Simulation summary

orthorhombic YMg2Pt (Cmcm); DFT-r2SCAN; unscreened plasma energy of the conduction electrons 3.77 eV; lowest principal unscreened plasma frequency 2.98 eV; lowest plasmon frequency 11.98 eV; −ε′/ε″ (633 nm) 0.42; solar-weighted absorptance of an optically thick sample 37 %; visible light transmittance of a 10 nm film 29 %